DFT results

Ba3W2O9 (space group R-3c, no. 167), Ba_i defect / r2SCAN with HSE06 band edges / no. of unpaired electrons for defect charge +2: 0.00 / no. of unpaired electrons for defect charge +1: 1 / no. of unpaired electrons for defect charge 0: 0.00
AgCd2InS4 (space group I-42m, no. 121), Mn_In defect / r2SCAN+rVV10 with HSE06 band edges / no. of unpaired electrons for defect charge +1: 3 / no. of unpaired electrons for defect charge 0: 4 / no. of unpaired electrons for defect charge -1: 5
Ba3Te2O9 (space group P63/mmc, no. 194), N_O defect, site 6h at 0.86 0.71 0.25 / r2SCAN with HSE06 band edges / no. of unpaired electrons for defect charge +1: 0.00 / no. of unpaired electrons for defect charge 0: 1 / no. of unpaired electrons for defect charge -1: 0.00
Cu2ZnGeTe4 (space group I-4), Zn on Ge's site / r2SCAN+rVV10 with HSE06 band edges (remark: further charges may be stable) / no. of unpaired electrons for defect charge 0: 0.00 / no. of unpaired electrons for defect charge -1: 1 / no. of unpaired electrons for defect charge -2: 0.00
Mg2CdSeS2 (space group Cmc21, no. 36), V_Cd defect / r2SCAN+rVV10 with HSE06 band edges / no. of unpaired electrons for defect charge +2: 0.00 / no. of unpaired electrons for defect charge 0: 0.00 / no. of unpaired electrons for defect charge -1: 1 / no. of unpaired electrons for defect charge -2: 0.00
AgBO2 (space group Cc), N on O's site, site 4a at 0.08 0.04 0.29 / r2SCAN with HSE06 band edges (remark: further charges may be stable) / no. of unpaired electrons for defect charge 0: 1 / no. of unpaired electrons for defect charge -1: 0.00
V2Te2O9 (space group P21/c), interstitial O / r2SCAN with HSE06 band edges (remark: further charges may be stable) / no. of unpaired electrons for defect charge +4: 0.00 / no. of unpaired electrons for defect charge +2: 2 / no. of unpaired electrons for defect charge 0: 0.00 / no. of unpaired electrons for defect charge -2: 0.00
YWN3 (space group C2/c, no. 15), Y_W defect / r2SCAN with HSE06 band edges / no. of unpaired electrons for defect charge +3: 0.00 / no. of unpaired electrons for defect charge +2: 1 / no. of unpaired electrons for defect charge +1: 0.00 / no. of unpaired electrons for defect charge -3: 0.00
3C-SiC, B_i defect / r2SCAN with HSE06 band edges (remark: further charges may be stable) / no. of unpaired electrons for defect charge +3: 0.00 / no. of unpaired electrons for defect charge +2: 1 / no. of unpaired electrons for defect charge +1: 0.00
SrCrO4 (space group I41/a), La on Sr's site / r2SCAN with HSE06 band edges (remark: further charges may be stable) / no. of unpaired electrons for defect charge +1: 0.00 / no. of unpaired electrons for defect charge 0: 1
In2O(PO4) (space group P-1), P vacancy / r2SCAN with HSE06 band edges / no. of unpaired electrons for defect charge +2: 1 / no. of unpaired electrons for defect charge +1: 0.00 / no. of unpaired electrons for defect charge 0: 1 / no. of unpaired electrons for defect charge -1: 0.00 / no. of unpaired electrons for defect charge -3: 0.00
GeS2 (space group P42/nmc, no. 137), Yb_Ge defect / r2SCAN+rVV10 with HSE06 band edges (remark: further charges may be stable) / no. of unpaired electrons for defect charge 0: 2 / no. of unpaired electrons for defect charge -1: 1 / no. of unpaired electrons for defect charge -2: 0.00
barytocalcite BaCa(CO3)2, Ca_i defect / r2SCAN with HSE06 band edges (remark: further charges may be stable) / no. of unpaired electrons for defect charge +2: 0.00 / no. of unpaired electrons for defect charge +1: 1 / no. of unpaired electrons for defect charge 0: 0.00
K2GeAs2 (space group Ibam, no. 72), Ge_As defect / r2SCAN+rVV10 with HSE06 band edges / no. of unpaired electrons for defect charge 0: 1 / no. of unpaired electrons for defect charge -1: 0.00
Mg3Al14O24 (space group Cm, no. 8), Ni_Mg defect, site 2a at 0.17 0 0.42 / r2SCAN with HSE06 band edges (remark: further charges may be stable) / no. of unpaired electrons for defect charge +1: 3 / no. of unpaired electrons for defect charge 0: 2 / no. of unpaired electrons for defect charge -1: 1
Cd2GeP4 (space group Pnma), O on P's site, site 4c at 0.1 0.25 0.96 / r2SCAN with HSE06 band edges / no. of unpaired electrons for defect charge +1: 0.00 / no. of unpaired electrons for defect charge 0: 1 / no. of unpaired electrons for defect charge -1: 0.00
BaAl4O7 (space group Pnma, no. 62), Eu_Ba defect / r2SCAN with HSE06 band edges / no. of unpaired electrons for defect charge +1: 6 / no. of unpaired electrons for defect charge 0: 7
ordered GaSb0.5P0.5 (space group I-42d, no. 122), Fe_Ga defect / r2SCAN with HSE06 band edges / no. of unpaired electrons for defect charge 0: 5 / no. of unpaired electrons for defect charge -1: 4 / no. of unpaired electrons for defect charge -2: 3
diamond cubic Si (space group Fd-3m, no. 227), Ti_i defect / r2SCAN with HSE06 band edges (remark: further charges may be stable) / no. of unpaired electrons for defect charge +2: 2 / no. of unpaired electrons for defect charge +1: 3
SrCaTeSe (space group R3m, no. 160), V_Ca defect / r2SCAN+rVV10 with HSE06 band edges / no. of unpaired electrons for defect charge -1: 1 / no. of unpaired electrons for defect charge -2: 0.00
CaMg(AsO4)F (space group C2/c), Mg vacancy / r2SCAN with HSE06 band edges / no. of unpaired electrons for defect charge +2: 2 / no. of unpaired electrons for defect charge -1: 1 / no. of unpaired electrons for defect charge -2: 0.00
Ba2Si5N8 (space group Pmn21, no. 31), V_Si defect, site 2a at 0 0.6 0.47 / r2SCAN with HSE06 band edges (remark: further charges may be stable) / no. of unpaired electrons for defect charge +2: 0.00 / no. of unpaired electrons for defect charge +1: 1 / no. of unpaired electrons for defect charge -1: 1 / no. of unpaired electrons for defect charge -3: 1 / no. of unpaired electrons for defect charge -4: 0.00
Lu2WO6 (space group P2/c), interstitial Lu / r2SCAN with HSE06 band edges / no. of unpaired electrons for defect charge +3: 0.00 / no. of unpaired electrons for defect charge +2: 1
ScNbO4 (space group Pnc2, no. 30), V_O defect, site 4c at 0.19 0.21 0.29 / r2SCAN with HSE06 band edges (remark: further charges may be stable) / no. of unpaired electrons for defect charge +2: 0.00 / no. of unpaired electrons for defect charge +1: 1 / no. of unpaired electrons for defect charge 0: 0.00